First-principles data

crystal & symmetry & theory & nearest neighbours (Tc–O) [Å] & nearest neighbours (Rb–O) [Å] & nearest neighbours (Cs–O) [Å] \\
\hline
CsRbTcO4 & P21/m, no. 11 & DFT-r2SCAN & 1.76 & 2.84 & 3.13 \\